DFT results

formula	symmetry	theory	result
SrCdNi₆O₈ (strontium cadmium nickel oxide)	Pm-3	OFR2	unit cell volume 162.3 Å³; number of atoms in the cell 16
Ge₃Si₂Sn	P3m1	LAK	unit cell volume 297.2 Å³; number of formula units Z 2
Li-Co compound Li₄Co	I4/m	HSE06 hybrid DFT	volume of the unit cell (Z = 2) 163.2 Å³; volume per atom 16.32 Å³
zinc-blende ZnSe	-	MS2	unit-cell volume 180.5 Å³; number of atoms in the cell 8